At the r2SCAN+SOC level, holes in Ag2CuTaTe4 (P-42m) shows a S at carrier concentration 1e+18 cm⁻³ and T = 900 K of 630 μV/K, a S at carrier concentration 1e+19 cm⁻³ and T = 900 K of 440 μV/K, a S at carrier concentration 1e+20 cm⁻³ and T = 900 K of 254 μV/K and a S at carrier concentration 1e+21 cm⁻³ and T = 900 K of 107 μV/K.
At the r2SCAN+SOC level, electrons in the conduction band of monoclinic ordered Sr0.2Ca0.8Se (#12) shows a S at carrier concentration 1e+18 cm⁻³ and T = 900 K of -638 μV/K, a S at carrier concentration 1e+19 cm⁻³ and T = 900 K of -440 μV/K, a S at carrier concentration 1e+20 cm⁻³ and T = 900 K of -246 μV/K and a S at carrier concentration 1e+21 cm⁻³ and T = 900 K of -83 μV/K.
According to HSE06+SOC, electrons in the conduction band of B3 MgS has a S at carrier concentration 1e+18 cm⁻³ and T = 900 K of -493 μV/K, a S at carrier concentration 1e+19 cm⁻³ and T = 900 K of -301 μV/K and a S at carrier concentration 1e+20 cm⁻³ and T = 900 K of -159 μV/K.
At the r2SCAN+SOC level, holes in GaAl(BO3)2 (R-3) shows a S at carrier concentration 1e+18 cm⁻³ and T = 900 K of 870 μV/K, a S at carrier concentration 1e+19 cm⁻³ and T = 900 K of 672 μV/K, a S at carrier concentration 1e+20 cm⁻³ and T = 900 K of 474 μV/K and a S at carrier concentration 1e+21 cm⁻³ and T = 900 K of 280 μV/K.
According to r2SCAN+SOC, electrons in PtSeS (P3m1) (remark: The undoped crystal's own electrons and holes change the coefficient by 10 μV/K or more up to 10¹⁸ per cm³ at 300 K, up to 10¹⁹ at 600 K and up to 10²⁰ at 900 K, and the second set's often at heavier doping and lower temperature too. Those values hang on the gap, and on giving electrons and holes the same relaxation time. r2SCAN usually makes a gap too narrow. HSE06 gives these bands a gap of 0.58 eV) has a S at carrier concentration 1e+18 cm⁻³ and T = 900 K of -116 μV/K, a S at carrier concentration 1e+19 cm⁻³ and T = 900 K of -149 μV/K, a S at carrier concentration 1e+20 cm⁻³ and T = 900 K of -290 μV/K and a S at carrier concentration 1e+21 cm⁻³ and T = 900 K of -183 μV/K.
According to r2SCAN+SOC, electrons in the conduction band of hexagonal BBaF10P (#189) has a S at carrier concentration 1e+18 cm⁻³ and T = 900 K of -578 μV/K, a S at carrier concentration 1e+19 cm⁻³ and T = 900 K of -380 μV/K and a S at carrier concentration 1e+20 cm⁻³ and T = 900 K of -191 μV/K.
According to r2SCAN+SOC, holes in BiInSe2 (C2/m) (remark: The undoped crystal's own electrons and holes change the coefficient by 10 μV/K or more up to 10²⁰ per cm³ at 300 K, up to 10²⁰ at 600 K and up to 10²⁰ at 900 K, and the second set's often at heavier doping and lower temperature too. Those values hang on the overlap, and on giving electrons and holes the same relaxation time. r2SCAN can close a real gap. HSE06 gives these bands no gap) has a S at carrier concentration 1e+18 cm⁻³ and T = 900 K of 24 μV/K, a S at carrier concentration 1e+19 cm⁻³ and T = 900 K of 25 μV/K, a S at carrier concentration 1e+20 cm⁻³ and T = 900 K of 38 μV/K and a S at carrier concentration 1e+21 cm⁻³ and T = 900 K of 20 μV/K.
According to r2SCAN+SOC, holes in ZnBeSe2 (Pna21) has a S at carrier concentration 1e+18 cm⁻³ and T = 900 K of 652 μV/K, a S at carrier concentration 1e+19 cm⁻³ and T = 900 K of 455 μV/K, a S at carrier concentration 1e+20 cm⁻³ and T = 900 K of 265 μV/K and a S at carrier concentration 1e+21 cm⁻³ and T = 900 K of 111 μV/K.
According to r2SCAN+SOC, electrons in the conduction band of tetragonal BaDy2O5Pd (#127) has a S at carrier concentration 1e+18 cm⁻³ and T = 900 K of -817 μV/K, a S at carrier concentration 1e+19 cm⁻³ and T = 900 K of -618 μV/K, a S at carrier concentration 1e+20 cm⁻³ and T = 900 K of -420 μV/K and a S at carrier concentration 1e+21 cm⁻³ and T = 900 K of -218 μV/K.
According to HSE06+SOC, holes in monoclinic wolframite NbO4Sc has a S at carrier concentration 1e+18 cm⁻³ and T = 900 K of 880 μV/K, a S at carrier concentration 1e+19 cm⁻³ and T = 900 K of 682 μV/K, a S at carrier concentration 1e+20 cm⁻³ and T = 900 K of 483 μV/K and a S at carrier concentration 1e+21 cm⁻³ and T = 900 K of 286 μV/K.
According to r2SCAN+SOC, holes in rhombohedral CaO12Pd2Sr7 (#155) has a S at carrier concentration 1e+18 cm⁻³ and T = 900 K of 792 μV/K, a S at carrier concentration 1e+19 cm⁻³ and T = 900 K of 594 μV/K, a S at carrier concentration 1e+20 cm⁻³ and T = 900 K of 397 μV/K and a S at carrier concentration 1e+21 cm⁻³ and T = 900 K of 210 μV/K.
According to HSE06+SOC, electrons in the conduction band of tetragonal Ga2S3 (#109) has a S at carrier concentration 1e+18 cm⁻³ and T = 900 K of -668 μV/K, a S at carrier concentration 1e+19 cm⁻³ and T = 900 K of -471 μV/K, a S at carrier concentration 1e+20 cm⁻³ and T = 900 K of -281 μV/K and a S at carrier concentration 1e+21 cm⁻³ and T = 900 K of -118 μV/K.
According to r2SCAN+SOC, holes in LiHoO2 (P21/c) has a S at carrier concentration 1e+18 cm⁻³ and T = 900 K of 832 μV/K, a S at carrier concentration 1e+19 cm⁻³ and T = 900 K of 634 μV/K, a S at carrier concentration 1e+20 cm⁻³ and T = 900 K of 435 μV/K and a S at carrier concentration 1e+21 cm⁻³ and T = 900 K of 235 μV/K.
According to HSE06+SOC, electrons in the conduction band of triclinic Na2C6O4Br2·4H2O (#2) (remark: The electrons are so heavy that they may hop rather than move in bands, which the calculation assumes) has a S at carrier concentration 1e+18 cm⁻³ and T = 900 K of -744 μV/K, a S at carrier concentration 1e+19 cm⁻³ and T = 900 K of -545 μV/K, a S at carrier concentration 1e+20 cm⁻³ and T = 900 K of -346 μV/K and a S at carrier concentration 1e+21 cm⁻³ and T = 900 K of -137 μV/K.
According to HSE06+SOC, holes in monoclinic Li2O3Te (#15) has a S at carrier concentration 1e+18 cm⁻³ and T = 900 K of 798 μV/K, a S at carrier concentration 1e+19 cm⁻³ and T = 900 K of 600 μV/K, a S at carrier concentration 1e+20 cm⁻³ and T = 900 K of 401 μV/K and a S at carrier concentration 1e+21 cm⁻³ and T = 900 K of 201 μV/K.
At the HSE06+SOC level, electrons in the conduction band of orthorhombic LiO4PRb2 (#36) shows a S at carrier concentration 1e+18 cm⁻³ and T = 900 K of -537 μV/K, a S at carrier concentration 1e+19 cm⁻³ and T = 900 K of -340 μV/K and a S at carrier concentration 1e+20 cm⁻³ and T = 900 K of -158 μV/K.